DFT results

Q: What does DFT-r2SCAN give for ordered AuIn₀.₅Ga₁.₅ (P4̄m2)?
A: The partial DOS of Au 5d states at EF per eV and Au atom is 0.072, the partial DOS of In 5s states at EF per eV and In atom is 0.067, the partial DOS of In 5p states at EF per eV and In atom is 0.27, the partial DOS of Ga 4s states at EF per eV and Ga atom is 0.081 and the partial DOS of Ga 4p states at EF per eV and Ga atom is 0.30.